- WTi₃Si₄ (No. 6): r2SCAN cell volume (Z = 1) 115.8 Å³
- Ba2SrMnTc2O9 (R-3m): r²SCAN+U cell volume (hexagonal axes, Z = 3) 610.6 Å³
- KCd4BiAs4 (P2/m): r²SCAN+rVV10 cell volume 253.2 Å³, number of atoms in the cell 10, volume per atom 25.32 Å³
- AlB2P3 (P3m1): PBE cell volume (6 atoms) 87.29 Å³, volume per atom 14.55 Å³